First-principles data

Compound	Space group	System	Theory	Remark	Result
Cu2CdSnTe4	I-42m	Sn on Cu's site	HSE06	further charges may be stable	transition level ε(0/+) measured from the VBM 0.69 eV; transition level ε(0/+) measured down from the CBM 0.02 eV
InSc2Y3N6	C2/m	uniaxially strained by +1.2% along [010]	GGA-PBEsol	-	energy relative to the unstrained structure 1.626 meV/atom; tension-positive uniaxial stress 3.264 GPa
Pd5InAs	P4/mmm	(001) surface, ending in As over 2 Pd	r²SCAN	-	work function 4.99 eV
InGaN2	Pmc21	-	r²SCAN	signs depend on the cell's orientation	lattice contribution to the linear electro-optic coefficient r13 1.08 pm/V; lattice contribution to the linear electro-optic coefficient r51 0.54 pm/V; lattice contribution to the linear electro-optic coefficient r33 -1.43 pm/V; lattice contribution to the linear electro-optic coefficient r23 0.91 pm/V; lattice contribution to the linear electro-optic coefficient r42 0.68 pm/V
Au2Fe	C2/m	-	r²SCAN	-	occupation n_3d per Fe atom 6.6; occupied Fe 3d band center relative to the Fermi level -3.17 eV; occupation n_5d per Au atom 9.7; occupied Au 5d band center relative to the Fermi level -4.72 eV
defect chalcopyrite Al2CdS4	I-4	at T = 600 K	r²SCAN	-	50% quantile of the κ_L-weighted phonon frequency distribution 35 cm-1; 90% quantile of the κ_L-weighted phonon frequency distribution 112 cm-1
InPt3	I4/mmm	-	r²SCAN	-	avg. Bader charge (Pt) -0.38 e; avg. Bader charge (In) 1.13 e
Ru2Ge3	R-3c	-0.5% biaxial strain in the (10-10) plane	MACE-MPA-0 (machine-learned potential)	-	energy relative to the unstrained structure 0.547 meV/atom; average in-plane stress (σ_xx + σ_yy)/2 (tensile > 0) -1.017 GPa